formula; symmetry; method; ρ × λ (worst axis) [×10⁻¹⁶ Ω m²]
La2Au3Al4Si2; Cmmm; DFT (r2SCAN); 35.6